Crystal  Space group  Functional  Result
rhombohedral Li1 Rh1 Se2  R-3m  LDA  conventional cell volume (hexagonal axes, Z = 3) 209.1 Å³
monoclinic C1 Ge1 Si6  Cm  LDA  cell volume 277.6 Å³; number of formula units Z 2; volume per atom 17.35 Å³
BaCa3Hg4  P4/mmm  r²SCAN  unit cell volume 229.1 Å³; number of atoms in the cell 8
perite (PbBiO2Cl)  -  r²SCAN  cell volume 394.8 Å³; number of atoms in the cell 20
tetragonal Se4 Sn1 Zn2  I-42m  r2SCAN+rVV10  cell volume V (Z = 2) 352.8 Å³
rhombohedral Br3 Ir1 Te6  R-3c  HSE06+D3  unit cell volume (hexagonal axes, 60 atoms) 1736 Å³; volume per atom 28.93 Å³
tetragonal Co1 Ta2  I4/mcm  LAK  cell volume V (12 atoms) 191.8 Å³
monoclinic Cd2 Hg1 S1 Te2  Cm  SCAN+rVV10  volume of the conventional unit cell (12 atoms) 370.2 Å³; volume per atom 30.85 Å³